{"formula": "W2AlB4", "sg": "Immm", "xc": "r²SCAN", "unit cell volume (Z = 2) [Å³]": 132.4}
{"formula": "V2TaMoP4", "sg": "P-6m2, No. 187", "xc": "GGA-PBE", "unit cell volume [Å³]": 229.3, "number of formula units Z": 2}
{"formula": "ordered Sr0.5Ca0.5F2", "sg": "P4/mmm, No. 123", "xc": "r2SCAN+rVV10", "unit cell volume [Å³]": 87.54, "number of atoms in the cell": 6}
{"formula": "Ta2VO6", "sg": "P42/mnm, No. 136", "xc": "HSE06", "unit cell volume [Å³]": 208.3, "number of formula units Z": 2, "volume per atom [Å³]": 11.57}
{"formula": "In3GaSb4", "sg": "P-43m, No. 215", "xc": "r²SCAN", "unit cell volume [Å³]": 268.4, "number of formula units Z": 1}
{"formula": "Sr2SeTe", "sg": "P4/mmm, No. 123", "xc": "r²SCAN", "unit cell volume [Å³]": 138.1, "number of formula units Z": 1, "volume per atom [Å³]": 34.52}
{"formula": "CdZn2HgSTe3", "sg": "Amm2", "xc": "Stillinger-Weber (force field)", "unit cell volume [Å³]": 456.7, "number of formula units Z": 2}
{"formula": "BaAg2Mn(AsO4)2", "sg": "P-3", "xc": "r2SCAN+rVV10", "unit cell volume [Å³]": 191.5, "number of formula units Z": 1, "volume per atom [Å³]": 13.68}